Calculated properties

Calculations on SmCuSn (P63mc) with HSE yield a σ_a/τ (undoped, 300 K) of 100 ×10¹⁸ per Ω m s, a σ_a/τ (undoped, 600 K) of 100 ×10¹⁸ per Ω m s, a σ_a/τ (undoped, 900 K) of 110 ×10¹⁸ per Ω m s, a c-axis electrical conductivity per relaxation time σ/τ of the undoped material at 300 K of 35 ×10¹⁸ per Ω m s, a c-axis electrical conductivity per relaxation time σ/τ of the undoped material at 600 K of 37 ×10¹⁸ per Ω m s and a c-axis electrical conductivity per relaxation time σ/τ of the undoped material at 900 K of 39 ×10¹⁸ per Ω m s.
Calculations on InAlSb2 (P-4m2) with r2SCAN with spin–orbit coupling (remark: The undoped crystal's own electrons and holes change the coefficient by 10 μV/K or more up to 10¹⁸ per cm³ at 900 K, and the second set's often at heavier doping and lower temperature too. Those values hang on the gap, and on giving electrons and holes the same relaxation time. r2SCAN usually makes a gap too narrow. HSE06 gives these bands a gap of 1.02 eV) yield a σ_a/τ (undoped, 600 K) of 0.0014 ×10¹⁸ per Ω m s, a σ_a/τ (undoped, 900 K) of 0.042 ×10¹⁸ per Ω m s, a c-axis electrical conductivity per relaxation time σ/τ of the undoped material at 600 K of 0.0013 ×10¹⁸ per Ω m s and a c-axis electrical conductivity per relaxation time σ/τ of the undoped material at 900 K of 0.039 ×10¹⁸ per Ω m s.
With r2SCAN with spin–orbit coupling, we obtain for BaMoON2 (C2221) (remark: The undoped crystal's own electrons and holes change the coefficient by 10 μV/K or more up to 10¹⁸ per cm³ at 900 K, and the second set's often at heavier doping and lower temperature too. Those values hang on the gap, and on giving electrons and holes the same relaxation time. r2SCAN usually makes a gap too narrow. HSE06 gives these bands a gap of 1.85 eV) a σ_a/τ (undoped, 600 K) of 3.8e-05 ×10¹⁸ per Ω m s, a σ_a/τ (undoped, 900 K) of 0.0038 ×10¹⁸ per Ω m s, a σ_b/τ (undoped, 600 K) of 0.00010 ×10¹⁸ per Ω m s, a σ_b/τ (undoped, 900 K) of 0.0096 ×10¹⁸ per Ω m s, a c-axis electrical conductivity per relaxation time σ/τ of the undoped material at 600 K of 2.3e-05 ×10¹⁸ per Ω m s and a c-axis electrical conductivity per relaxation time σ/τ of the undoped material at 900 K of 0.0022 ×10¹⁸ per Ω m s.
Calculations on montroydite (HgO) with r2SCAN with spin–orbit coupling yield a σ/τ at zero doping and T = 900 K of 0.0019 ×10¹⁸ per Ω m s.
Calculations on Cu2HgSnSeS3 (Cm) with r2SCAN with spin–orbit coupling (remark: The undoped crystal's own electrons and holes change the coefficient by 10 μV/K or more up to 10¹⁹ per cm³ at 300 K, up to 10²⁰ at 600 K and up to 10²⁰ at 900 K, and the second set's often at heavier doping and lower temperature too. Those values, of which some even have their sign reversed, hang on the gap, and on giving electrons and holes the same relaxation time. r2SCAN usually makes a gap too narrow. HSE06 gives these bands a gap of 0.62 eV) yield a lowest principal conductivity over scattering time at 300 K without doping of 0.48 ×10¹⁸ per Ω m s, a lowest principal conductivity over scattering time at 600 K without doping of 1.7 ×10¹⁸ per Ω m s and a lowest principal conductivity over scattering time at 900 K without doping of 3.4 ×10¹⁸ per Ω m s.
With r2SCAN with spin–orbit coupling, we obtain for ordered Hg0.5Zn0.5Se (Pna21) (remark: The undoped crystal's own electrons and holes change the coefficient by 10 μV/K or more up to 10¹⁸ per cm³ at 600 K and up to 10¹⁹ at 900 K, and the second set's often at heavier doping and lower temperature too. Those values, of which some even have their sign reversed, hang on the gap, and on giving electrons and holes the same relaxation time. r2SCAN usually makes a gap too narrow. HSE06 gives these bands a gap of 0.97 eV) a c-axis electrical conductivity per relaxation time σ/τ of the undoped material at 600 K of 0.041 ×10¹⁸ per Ω m s and a c-axis electrical conductivity per relaxation time σ/τ of the undoped material at 900 K of 0.31 ×10¹⁸ per Ω m s.
With r2SCAN with spin–orbit coupling, we obtain for PbS2 (Pa-3) (remark: The undoped crystal's own electrons and holes change the coefficient by 10 μV/K or more up to 10¹⁹ per cm³ at 900 K, and the second set's often at heavier doping and lower temperature too. Those values hang on the gap, and on giving electrons and holes the same relaxation time. r2SCAN usually makes a gap too narrow. HSE06 gives these bands a gap of 1.00 eV) a σ/τ at zero doping and T = 600 K of 0.011 ×10¹⁸ per Ω m s and a σ/τ at zero doping and T = 900 K of 0.21 ×10¹⁸ per Ω m s.
Calculations on La5YN6 (C2/m) with r2SCAN with spin–orbit coupling (remark: The undoped crystal's own electrons and holes change the coefficient by 10 μV/K or more up to 10¹⁸ per cm³ at 300 K, up to 10²⁰ at 600 K and up to 10²⁰ at 900 K, and the second set's often at heavier doping and lower temperature too. Those values, of which some even have their sign reversed, hang on the gap, and on giving electrons and holes the same relaxation time. r2SCAN usually makes a gap too narrow. HSE06 gives these bands a gap of 0.74 eV) yield a lowest principal conductivity over scattering time at 300 K without doping of 0.028 ×10¹⁸ per Ω m s, a lowest principal conductivity over scattering time at 600 K without doping of 0.90 ×10¹⁸ per Ω m s and a lowest principal conductivity over scattering time at 900 K without doping of 3.8 ×10¹⁸ per Ω m s.
Calculations on TaCoGe (Pnma) with r2SCAN with spin–orbit coupling (remark: The undoped crystal's own electrons and holes change the coefficient by 10 μV/K or more up to 10²¹ per cm³ at 300 K, up to 10²¹ at 600 K and up to 10²¹ at 900 K, and the second set's often at heavier doping and lower temperature too. Those values, of which some even have their sign reversed, hang on the overlap, and on giving electrons and holes the same relaxation time. HSE06 gives these bands no gap) yield a σ/τ at zero doping and T = 300 K of 28 ×10¹⁸ per Ω m s, a σ/τ at zero doping and T = 600 K of 34 ×10¹⁸ per Ω m s and a σ/τ at zero doping and T = 900 K of 40 ×10¹⁸ per Ω m s.
Calculations on Ca2In2O5 (Ima2) with r2SCAN with spin–orbit coupling yield a σ_a/τ (undoped, 900 K) of 0.00038 ×10¹⁸ per Ω m s, a σ_b/τ (undoped, 900 K) of 0.00047 ×10¹⁸ per Ω m s and a c-axis electrical conductivity per relaxation time σ/τ of the undoped material at 900 K of 0.00070 ×10¹⁸ per Ω m s.
Calculations on InIrSe3 (R-3) with r2SCAN with spin–orbit coupling (remark: The undoped crystal's own electrons and holes change the coefficient by 10 μV/K or more up to 10¹⁸ per cm³ at 300 K, up to 10²⁰ at 600 K and up to 10²⁰ at 900 K, and the second set's often at heavier doping and lower temperature too. Those values, of which some even have their sign reversed, hang on the gap, and on giving electrons and holes the same relaxation time. r2SCAN usually makes a gap too narrow. HSE06 gives these bands a gap of 0.73 eV) yield a σ/τ at zero doping and T = 300 K of 0.012 ×10¹⁸ per Ω m s, a σ/τ at zero doping and T = 600 K of 0.48 ×10¹⁸ per Ω m s and a σ/τ at zero doping and T = 900 K of 1.6 ×10¹⁸ per Ω m s.
With HSE06 with spin–orbit coupling, we obtain for TaGa3 (I4/mmm) a σ_a/τ (undoped, 300 K) of 98 ×10¹⁸ per Ω m s, a σ_a/τ (undoped, 600 K) of 100 ×10¹⁸ per Ω m s, a σ_a/τ (undoped, 900 K) of 110 ×10¹⁸ per Ω m s, a c-axis electrical conductivity per relaxation time σ/τ of the undoped material at 300 K of 53 ×10¹⁸ per Ω m s, a c-axis electrical conductivity per relaxation time σ/τ of the undoped material at 600 K of 59 ×10¹⁸ per Ω m s and a c-axis electrical conductivity per relaxation time σ/τ of the undoped material at 900 K of 70 ×10¹⁸ per Ω m s.